Simulation summary

r²SCAN+rVV10 gives titanium telluride (Ti3Te2) (space group I4/mmm, no. 139) a resistivity × MFP, worst axis of 107 ×10⁻¹⁶ Ω m².

DFT (r2SCAN) predicts that ZnMn2Se4 (space group Fd-3m) has an EFG asymmetry (Se) of 0.00.

r²SCAN+rVV10 predicts that rubidium sodium silver chloride (RbNaAg2Cl4) (space group I222, no. 23) has a formation enthalpy of -1.40 eV atom⁻¹.

DFT (r2SCAN) predicts that CaIr2Al9 intermetallic (space group I41/amd, no. 141) has a bare intraband plasma frequency ħω_p of 2.64 eV, an unscreened plasma energy (minimum over polarisation directions) of 2.15 eV, a position of the lowest plasmon resonance of 17.28 eV, a solar absorptance αs (opaque) of 40 %, a T_lum (film thickness 10 nm) of 17 % and a hyperbolic bandwidth of 0.00 eV.

PBEsol+DMFT gives substitutional vanadium on the Pt site in ZrPtS3Te (space group P3m1, no. 156) (1 out of 4) a largest long-lived d-shell local moment in the paramagnetic state of 1.291 μ_B and an instantaneous d-shell moment (maximum over sites) of 2.182 μ_B.

r²SCAN+SOC predicts that barium zirconate (BaZrO3) (space group R-3c, no. 167) has a SOC-induced valence-band spin splitting of 0.00 meV, a valence-band spin-splitting constant of 0.00 eV Å, a split-off gap in the conduction band of 0.083 eV, a spin splitting of the conduction band of 0.00 meV and a CB spin-splitting coefficient α of 0.00 eV Å.

DFT (r2SCAN) predicts that Pt2Cu3Ga8 intermetallic (space group Cmmm, no. 65) has a density of states at the Fermi level of 0.30 per eV per atom.

r²SCAN with HSE06 band edges predicts that substitutional Be on the B site (BeB) in lanthanum metaborate (LaB3O6) (space group C2/c, no. 15) (4e site (0, 0.78, 0.25)) (remark: further charges may be stable) has a transition level ε(0/−) measured from the VBM of 1.30 eV and a transition level ε(0/−) measured down from the CBM of 6.09 eV.

DFT-PBEsol gives Zn5STe4 (space group R3m, no. 160) ([11-20]–[0001] shear strain: +2.25%) a lowest Γ-point phonon frequency excluding acoustic modes (imaginary reported as negative) of 29.98 cm-1.

DFT (r2SCAN) gives Li3Cu3Al2 (space group R3m) a mean energy for a set of vacant lattice sites of 0.59 eV.

DFT (r2SCAN) gives Sr2Ag2AsP (space group P-6m2, no. 187) a principal EFG component Vzz at the Sr site of -0.32 ×10²¹ V/m², an EFG asymmetry (Sr) of 0.00, a Sr quadrupolar coupling magnitude of 2.37 MHz, a Sr NQR frequency ν_NQR (highest line) of 0.395 MHz, a principal EFG component Vzz at the As site of -7.36 ×10²¹ V/m² and an EFG asymmetry (As) of 0.00.

r²SCAN with HSE06 band edges predicts that the Rh vacancy (VRh) in strontium rhodium tantalum oxide (Sr4RhTaO8) (space group Cmmm, no. 65) (remark: further charges may be stable) has a zero-phonon line for electron capture in charge state -2 of 2.42 eV, a Franck–Condon relaxation energy on electron trapping by the -2 charge state of 0.67 eV, an average phonon energy for electron capture in charge state -2 of 73 meV, a lower bound on the HR factor for electron capture at charge -2 of 9.1, a classical ΔEb for nonradiative electron capture at charge -2 of 1.16 eV and an Eem (radiative e⁻ capture, initial charge -2) of 1.76 eV.

DFT (r2SCAN) gives Mo3Rh3Pd2 intermetallic (space group Immm, no. 71) a Mo 4d PDOS at EF (states/eV/Mo atom) of 1.04, a Rh 4d PDOS at EF (states/eV/Rh atom) of 0.67 and a Pd 4d PDOS at EF (states/eV/Pd atom) of 0.44.

r²SCAN+rVV10 and r²SCAN gives Cs5SiP3 (space group Pnma, no. 62) an electron–LO-phonon coupling constant αe of 3.28, an electron polaron binding energy Ep of 66 meV and an average longitudinal optical (LO) phonon energy of 19 meV.

DFT (r2SCAN) gives La2Au4Al3 intermetallic (space group Cmce, no. 64) a Drude plasma energy ħΩ_p of 2.77 eV, an rms electron group velocity at EF of 3.47 ×10⁵ m/s, a ρλ of 24.2 ×10⁻¹⁶ Ω m², a lowest Drude plasma frequency of 2.56 eV, a largest principal value of ωp of 3.01 eV and a ρ × λ (best axis) of 21.4 ×10⁻¹⁶ Ω m².

DD-RSH-CAM predicts that F on Te's site in AgCuInGaTe4 (space group I-4) has a transition level ε(+/−) measured from the VBM of 0.76 eV and a transition level ε(+/−) measured down from the CBM of 0.64 eV.

r²SCAN+U gives YCoF7 (space group P21/c) a distance between the nearest cobalt and fluorine atoms of 1.77 angstrom and a distance between the nearest yttrium and fluorine atoms of 2.15 angstrom.

DFT (r2SCAN) gives CaSn (space group Cmcm) a CIELAB lightness L* of 76, an a* (CIELAB colour) of 0.00, a CIELAB yellow-blue coordinate b* of 5 and a metric chroma C*ab of 5.

HISS gives the (010) facet of K2S2O5 (space group P21/m, no. 11) (12.3 Å thick layer) a calculated smallest valence-to-conduction band gap at the same k-point of 5.208 eV.

r²SCAN+U predicts that bismuth manganese palladium oxide (Bi2MnPdO6) (space group R3, no. 146) has an atomic volume of 12.9 A^3/atom.

MACE-MPA-0 (machine-learned potential) gives Ti4CuAl5 intermetallic (space group P-6m2, no. 187) a lowest Γ-point phonon frequency excluding acoustic modes (imaginary reported as negative) of 61.02 cm-1.

hybrid DFT (HSE06) predicts that C2H4N4O3S (space group P21/c, no. 14) has a calculated band gap Eg of 4.38 eV.

DFT (r2SCAN) gives LaY7O12 (space group I212121) (at 300 K) a force from third-order IFCs as % of that from second-order IFCs at classical thermal displacements of 14, a percentage contribution of four-phonon processes to the scattering of heat-carrying phonons of 2 and a wave-like tunneling share of κL in percent of 8.

r²SCAN+SOC gives HfZrCo2 intermetallic (space group P4/mmm, no. 123) an orbital moment of Zr for c-axis magnetisation of -0.006 μ_B and an orbital moment of Co for c-axis magnetisation of 0.058 μ_B.

DFT (r2SCAN) predicts that the (10-10) surface of Sc6FeTe2 (space group P-62m) (ending in Sc over Te) has a surface energy σ of 0.79 J/m².

DFT (r2SCAN) gives hafnium ruthenium rhodium boride (HfRuRh2B) (space group P4/mmm, no. 123) a distance between the nearest rhodium and boron atoms of 2.04 angstrom, a distance between the nearest ruthenium and boron atoms of 2.06 angstrom and a distance between the nearest hafnium and ruthenium atoms of 2.88 angstrom.

a dielectric-dependent hybrid+SOC gives the junction between PbTi0.75Ge0.25O3 and barium titanate on a (001) BaTiO3 substrate a barrier height for holes going from PbTi0.75Ge0.25O3 to BaTiO3 of 0.917 eV, a calculated band gap of PbTi0.75Ge0.25O3 of 2.373 eV and a calculated band gap of BaTiO3 of 3.187 eV.

DFT (r2SCAN) gives Na3AsOS3 (space group Cmc21, no. 36) an average electron effective mass of 0.56 m0.

r²SCAN+SOC predicts that p-type carriers in NaLi5Sn4 intermetallic (space group R3m, no. 160) (remark: The undoped crystal's own electrons and holes change the coefficient by 10 μV/K or more up to 10²¹ per cm³ at 300 K, up to 10²¹ at 600 K and up to 10²¹ at 900 K, and the second set's often at heavier doping and lower temperature too. Those values, of which some even have their sign reversed, hang on the overlap, and on giving electrons and holes the same relaxation time. r2SCAN can close a real gap. HSE06 gives these bands no gap) has a Seebeck coefficient S at T = 300 K and doping concentration 1e+18 cm⁻³ of -11 uV/K, a Seebeck coefficient S at T = 300 K and doping concentration 1e+19 cm⁻³ of -11 uV/K and a Seebeck coefficient S at T = 300 K and doping concentration 1e+20 cm⁻³ of -11 uV/K.

DFT (r2SCAN) gives barium nickel arsenide (BaNi5As2) (space group Immm, no. 71) a mean atoms-in-molecules (AIM) basin volume for Ba of 22.7 Å^3, a mean atoms-in-molecules (AIM) basin volume for Ni of 13.5 Å^3 and a mean atoms-in-molecules (AIM) basin volume for As of 16.9 Å^3.

DFT (r2SCAN) gives MgAl2SiO6 (space group C2, no. 5) a calculated density of 3.48 g/cm³, an energy relative to competing phases of 18 meV/atom and a cohesive energy of 6.23 eV atom⁻¹.

HISS+SOC gives InGaTe (space group P3m1) (+1% uniaxial strain along [0001]) an atomic volume of 28.1 A^3/atom.